Calculated properties

r2SCAN gives Hf3MnNi12 [P4/mmm, tetragonal] a unit-cell volume (Z = 1) of 196.3 Å³. r2SCAN gives Pt2AuGa [P4/mmm, tetragonal] a unit-cell volume of 61.88 Å³ and a number of formula units Z of 1. rVV10 predicts that HfMoSe2Te2 [P3m1, trigonal] has a unit-cell volume of 156.1 Å³, a number of atoms in the cell of 6 and a volume per atom of 26.01 Å³. r²SCAN+rVV10 predicts that zinc-blende CaTe has a unit-cell volume (Z = 4) of 349.5 Å³. r2SCAN gives Pu4As3P [Pm-3m, cubic] a unit-cell volume of 200.0 Å³ and a number of atoms in the cell of 8. r2SCAN gives CuAlS2 [Pmc21] a unit-cell volume of 146.8 Å³ and a number of formula units Z of 2. MACE-MPA-0 (machine-learned potential) gives Cu2MnSn [Cmcm, orthorhombic] a unit-cell volume (16 atoms) of 241.8 Å³. r2SCAN predicts that ScHfSi [Fmmm] has a unit-cell volume (Z = 8) of 461.5 Å³. r2SCAN gives TiMnCu4In2 [P4/mmm, tetragonal] a unit-cell volume (Z = 1) of 118.7 Å³ and a volume per atom of 14.84 Å³. r²SCAN+SOC predicts that CoPtIr2Ge2Si6 [Pm, monoclinic] has a unit-cell volume of 182.3 Å³ and a number of formula units Z of 1. r²SCAN+rVV10 gives CdTe2 [Pa-3, cubic] a unit-cell volume of 369.1 Å³, a number of atoms in the cell of 12 and a volume per atom of 30.76 Å³. r²SCAN+U predicts that Mg3Co9Si16O39(CN)F9 [P1] has a unit-cell volume (78 atoms) of 1174 Å³. vdW-DF3-opt2 gives wurtzite MgTe [P63mc] a unit-cell volume (Z = 2) of 135.3 Å³ and a volume per atom of 33.82 Å³. PBEsol predicts that wurtzite-derived BeSiN2 has a unit-cell volume of 133.6 Å³, a number of formula units Z of 4 and a volume per atom of 8.352 Å³. PBEsol gives TaNb2C2 [R-3m, rhombohedral] a unit-cell volume (hexagonal axes, Z = 3) of 189.7 Å³. r²SCAN+U gives Mn3CrO8 [P2/m, monoclinic] a unit-cell volume (Z = 1) of 111.8 Å³.